compound; symmetry; theory; unit cell volume (Z = 4) [Å³]; volume per atom [Å³]
cubic ScAg₂Zn; Fm3̄m; TM; 272.9; 17.06